- Nb5Zn [P4/mmm], in the unit cell of Zr5Zn: MACE-MPA-0 (machine-learned potential) (remark: doubtful: a control may not isolate what it is meant to, or may not be quite as described) elastic constant C11 29.35 GPa, elastic constant C12 18.29 GPa, elastic constant C13 -38.76 GPa, elastic constant C33 -71.86 GPa, elastic constant C44 -5.07 GPa
- baryte (barium sulphate): revPBE (remark: from a calculation that gave no moduli) elastic constant C11 68.6 GPa, elastic constant C12 31.9 GPa, elastic constant C13 30.6 GPa, elastic constant C33 74.4 GPa, elastic constant C44 -1.6 GPa, elastic constant C66 12.4 GPa
- PbBi2SnO6 [R3]: MACE-MPA-0+D3(BJ) (machine-learned potential) (remark: doubtful: the cell is unstable against strain in DFT) elastic constant C11 136.0 GPa, elastic constant C12 127.3 GPa, elastic constant C13 59.64 GPa, elastic constant C33 69.65 GPa, elastic constant C44 26.42 GPa
- europium [Im-3m]: HSEsol (remark: in the listed cell's axes, as a mean over any domains of the calculated Cmme structure) elastic constant C11 19.3 GPa, elastic constant C12 10.2 GPa, elastic constant C13 10.2 GPa, elastic constant C33 19.3 GPa, elastic constant C44 16.6 GPa, elastic constant C66 16.6 GPa